DFT results

Q: What does r²SCAN give for Hf3Mn2Rh [P4/mmm]?
A: The D(EF) with spin-orbit interaction is 0.65 per eV per atom and the atomization energy per atom with SOC is 5.31 eV atom⁻¹.

Task: estimate the r²SCAN result for a (111) slab of Mn₂Fe₃Al intermetallic [Cmmm].
Answer: surface formation energy 2.32 J/m²